Calculated properties

r2SCAN+rVV10 gives an arsenene/PtO2 van der Waals heterostructure a binding energy of 15.4 meV/Å² and a spacing of 3.03 Å.
r2SCAN+rVV10 gives MgCl2 on MoS2 a binding energy of 12.2 meV/Å², a spacing of 3.45 Å and an interface dipole of -0.0913 eV.
r2SCAN+rVV10 predicts that PtTeS on GeSe (remark: unreliable, as it has next to no gap) has a binding energy of 22.4 meV/Å², a spacing of 3.00 Å and an interface dipole of 0.642 eV.
r2SCAN+rVV10 predicts that a HfS2/CdPSe3 van der Waals heterostructure has a binding energy of 13.24 meV/Å², a spacing of 3.408 Å and an interface dipole of 0.085 eV.
r2SCAN+rVV10 gives a SbI3/Bi2Te2S van der Waals heterostructure a binding energy of 11.14 meV/Å² and a spacing of 3.709 Å.
r2SCAN+rVV10 predicts that a ZrNCl/phosphorene van der Waals heterostructure has a binding energy of 14.19 meV/Å², a spacing of 3.444 Å and an interface dipole of -0.103 eV.
r2SCAN+rVV10 predicts that a MoSe2/MoxW1−xTe2 (x = 0.75) van der Waals heterostructure has a binding energy of 17.35 meV/Å², a spacing of 3.695 Å and an interface dipole of 0.087 eV.